First-principles data

According to r2SCAN+rVV10, Cs$_2$Ni$_3$Te$_4$ [Fmmm, orthorhombic] has an avg. Bader vol. (Cs) of 37.4 Å3, an avg. Bader vol. (Ni) of 16.8 Å3 and an avg. Bader vol. (Te) of 37.5 Å3.
At the r2SCAN+rVV10 level, non-crystalline BSiO$_x$N$_y$ (B:Si = 50:50, O:N = 90:10) (remark: a learned potential made the glass; the cells have voids) shows a harmonic specific heat at 500 K of 1.07 J g⁻¹ K⁻¹ and a harmonic specific heat at 600 K of 1.16 J g⁻¹ K⁻¹.
According to r2SCAN + SOC, electrons in CdAlSbSe [R3m, rhombohedral] (remark: The undoped crystal's own electrons and holes change the coefficient by 10 μV/K or more up to 10¹⁸ per cm³ at 900 K, and the second set's often at heavier doping and lower temperature too. Those values hang on the gap, and on giving electrons and holes the same relaxation time. r2SCAN usually makes a gap too narrow. HSE06 gives these bands a gap of 1.06 eV) has a Seebeck coefficient (1e+18 cm⁻³ doping, 900 K) of -376 μV K⁻¹, a Seebeck coefficient (1e+19 cm⁻³ doping, 900 K) of -203 μV K⁻¹ and a Seebeck coefficient (1e+20 cm⁻³ doping, 900 K) of -74 μV K⁻¹.
According to HSE06, KAgAl$_2$S$_4$ [I-42m, tetragonal] has an elastic constant C$_{44}$ of 0.79 GPa, a highest Gamma-point phonon wavenumber of the calculated cell of 474.9 1/cm and a ν$_{VRH}$ of 0.427.
At the r²SCAN level, Ni3Sb [Pmmn] shows an elastic stiffness constant C$_{11}$ of 285 GPa, an elastic stiffness constant C$_{12}$ of 144 GPa, an elastic stiffness constant C$_{13}$ of 136 GPa, an elastic stiffness constant C$_{22}$ of 262 GPa, an elastic stiffness constant C$_{23}$ of 162 GPa and an elastic stiffness constant C$_{33}$ of 264 GPa.
At the r²SCAN level, Hf$_2$TiIrAu$_2$Al$_3$ [Amm2, orthorhombic] shows a shear modulus of 72.1 GPa, an elastic modulus of 188 GPa, a Poisson's ratio σ of 0.30, a calculated density of 11.4 g/cc, a bulk modulus of elasticity of 158 GPa and a universal anisotropy of 0.44.
At the r2SCAN+rVV10 shifted to the HSE06 gap level, C$_{22}$H$_{16}$Cl$_2$N$_6$O$_4$ [P-1, triclinic] shows a long-wavelength index of refraction of 1.83, an ε$_{inf}$ of 3.35, a refractive index n (λ = 589 nm) of 1.95, a long-wavelength Δn of 0.443, a Δn at 589 nm of 0.502 and a direct-transition absorption onset at α = 1 × 10⁴ cm⁻¹ of 2.47 eV.
At the r²SCAN level, NiIrPt [P4mm, tetragonal] shows a Ni 3d projected DOS at the Fermi level (states/eV per Ni atom) of 0.86, an Ir 5d projected DOS at the Fermi level (states/eV per Ir atom) of 0.71 and a Pt 5d projected DOS at the Fermi level (states/eV per Pt atom) of 0.52.
According to r2SCAN+rVV10, Pr2Pt2O7 [Fd-3m] has a ΔE$_f$ of -2.13 eV atom⁻¹.
At the r²SCAN level, LaAlTiO$_5$ [C2/c, monoclinic] (under biaxial strain of +3% in the (001) plane) (remark: doubtful: two programs disagree under PBEsol) shows an electron effective mass m* of 5.07 m0.
At the r2SCAN+rVV10 level, HgSe$_2$ [Pa-3, cubic] shows a calculated density of 7.82 g/cc, an energy above the lowest-energy combination of other phases of 99 meV/atom, an E$_{coh}$ of 2.12 eV atom⁻¹ and a D(E$_F$) of 0.12 per eV per atom.
According to r²SCAN, Zr6ZnSn [Pm-3] has a mean atoms-in-molecules (AIM) charge on Zr of 0.53 e, a mean atoms-in-molecules (AIM) charge on Zn of -1.45 e and a mean atoms-in-molecules (AIM) charge on Sn of -1.72 e.